Simulation summary

K4NiO4 in C2/m (no spin) was studied in rev-vdW-DF2 (remark: doubtful: it includes the strain energy of another functional's geometry), where its energy with respect to the ferromagnetically initialized state equals 302.5 meV per Ni atom.